With r²SCAN+U, we obtain for VMoO2 [Pc] an O a-axis RMS displacement at 298 K of 0.069 Å, a square root of the b-axis mean-square displacement of O at 298 K of 0.074 Å and a root-mean-square displacement of oxygen along the c axis at 298 K of 0.074 Å.

Calculations on ErBi2O4Br [#123] with r2SCAN meta-GGA yield a root-mean-square displacement of bromine along the c axis at 298 K of 0.129 Å and a 298 K rms displacement ⟨u_⊥c²⟩^(1/2) of bromine atoms of 0.115 Å.

With r2SCAN meta-GGA, we obtain for CaMg3O4 [Pmmm] a Ca a-axis RMS displacement at 298 K of 0.061 Å, a square root of the b-axis mean-square displacement of Ca at 298 K of 0.057 Å, a root-mean-square displacement of calcium along the c axis at 298 K of 0.061 Å, a Mg a-axis RMS displacement at 298 K of 0.069 Å, a square root of the b-axis mean-square displacement of Mg at 298 K of 0.076 Å and a root-mean-square displacement of magnesium along the c axis at 298 K of 0.070 Å.

With r2SCAN meta-GGA, we obtain for BaAsF5 [#2] a F a-axis RMS displacement at 298 K of 0.147 Å, a square root of the b-axis mean-square displacement of F at 298 K of 0.157 Å and a root-mean-square displacement of fluorine along the c axis at 298 K of 0.149 Å.

With r2SCAN meta-GGA, we obtain for wurtz-stannite Li2CdSiS4 a Si a-axis RMS displacement at 298 K of 0.094 Å, a square root of the b-axis mean-square displacement of Si at 298 K of 0.098 Å, a root-mean-square displacement of silicon along the c axis at 298 K of 0.099 Å, a S a-axis RMS displacement at 298 K of 0.112 Å, a square root of the b-axis mean-square displacement of S at 298 K of 0.113 Å and a root-mean-square displacement of sulfur along the c axis at 298 K of 0.113 Å.

With r2SCAN meta-GGA, we obtain for Ca2NBr [#166] a root-mean-square displacement of calcium along the c axis at 298 K of 0.085 Å, a 298 K rms displacement ⟨u_⊥c²⟩^(1/2) of calcium atoms of 0.085 Å, a root-mean-square displacement of nitrogen along the c axis at 298 K of 0.093 Å, a 298 K rms displacement ⟨u_⊥c²⟩^(1/2) of nitrogen atoms of 0.084 Å, a root-mean-square displacement of bromine along the c axis at 298 K of 0.097 Å and a 298 K rms displacement ⟨u_⊥c²⟩^(1/2) of bromine atoms of 0.099 Å.

Calculations on Na5NpO6 [#12] with r2SCAN meta-GGA yield an O a-axis RMS displacement at 298 K of 0.092 Å, a square root of the b-axis mean-square displacement of O at 298 K of 0.091 Å and a root-mean-square displacement of oxygen along the c axis at 298 K of 0.094 Å.

Calculations on SmPS [#62] with r2SCAN meta-GGA yield a Sm a-axis RMS displacement at 298 K of 0.071 Å, a square root of the b-axis mean-square displacement of Sm at 298 K of 0.069 Å, a root-mean-square displacement of samarium along the c axis at 298 K of 0.081 Å, a P a-axis RMS displacement at 298 K of 0.084 Å, a square root of the b-axis mean-square displacement of P at 298 K of 0.083 Å and a root-mean-square displacement of phosphorus along the c axis at 298 K of 0.083 Å.